| Formula | Symmetry | Theory | Remark | Result |
|---|---|---|---|---|
| 2H-tungsten diselenide | #194 | optB88-vdW | - | conventional cell volume (Z = 2) 127.9 Å³ |
| L10 NiCu | - | PET-OMAD-S (machine-learned potential) | - | conventional cell volume (Z = 1) 21.51 Å³ |
| Ag3 Ba2 Sn3 Sr1 Y3 | #44 | r2SCAN+rVV10 | - | conventional cell volume 695.7 Å³; number of formula units Z 2 |
| Co1 La1 Ni1 P2 | #119 | PBEsol | - | conventional cell volume 154.9 Å³; number of atoms in the cell 10; volume per atom 15.49 Å³ |
| rock salt yttrium arsenide | - | CHGNet 0.3.0 (machine-learned potential) | - | conventional cell volume (Z = 4) 198.0 Å³ |
| Fe5 Ni2 Pt3 | #123 | EAM (force field) | - | conventional cell volume 121.4 Å³; number of formula units Z 1 |
| As1 Cu7 F5 O7 | #43 | r2SCAN | - | conventional cell volume 3485 Å³; number of atoms in the cell 320 |
| Cu1 Pd1 Sr2 | #8 | PET-MAD-S 1.6 (machine-learned potential) | - | conventional cell volume 258.0 Å³; number of atoms in the cell 8 |
| Ca4 Ge1 O8 Sr2 | #139 | r2SCAN | - | conventional cell volume 447.2 Å³; number of formula units Z 2; volume per atom 14.91 Å³ |
| Ca2NiWO6 | P21/c | r2SCAN | - | conventional cell volume 228.2 Å³; number of atoms in the cell 20 |
| Ca1 Li1 Sn1 | #139 | HSE06 | - | conventional cell volume 313.5 Å³; number of atoms in the cell 12; volume per atom 26.13 Å³ |
| Mo1 N1 Ti1 | #74 | LDA | - | conventional cell volume 138.8 Å³; number of formula units Z 4 |
| LiGaSi2O6 clinopyroxene | #15 | r2SCAN+rVV10 | - | conventional cell volume 402.4 Å³; number of formula units Z 4 |
| Au1 Ba1 Mg2 | #63 | r2SCAN | - | conventional cell volume (16 atoms) 455.8 Å³ |
| Bi1 N1 S1 Th2 | #119 | LAK | - | conventional cell volume 266.2 Å³; number of atoms in the cell 10 |
| In1 Mg1 Rh1 Zr1 | #216 | r2SCAN+rVV10 | - | conventional cell volume 284.5 Å³; number of formula units Z 4; volume per atom 17.78 Å³ |
| Bi3SeCl7 | P3m1 | vdW-DF-cx | - | conventional cell volume (11 atoms) 344.5 Å³ |
| Mn3 Ni1 | #194 | PET-OMat-S (machine-learned potential) | - | conventional cell volume (Z = 2) 85.52 Å³ |
| S2 Se2 Sn1 W1 | #156 | r2SCAN+D3(BJ) | - | conventional cell volume 257.0 Å³; number of atoms in the cell 12 |
| CeIr2ZnSi | P4/nmm | PBE | - | conventional cell volume (Z = 2) 177.3 Å³ |
| As1 O6 Sn1 V1 | #149 | PET-OMat-S (machine-learned potential) | not the ground state | conventional cell volume 98.32 Å³; number of formula units Z 1; volume per atom 10.92 Å³ |
| Sn1 Ti2 | #139 | N12 | - | conventional cell volume (6 atoms) 106.5 Å³ |
| AgIn5Se8 | P-42m | PBEsol | - | conventional cell volume (14 atoms) 387.7 Å³ |
| Al1 Ga5 P6 Si6 | #8 | HSE06 | - | conventional cell volume (Z = 2) 731.6 Å³ |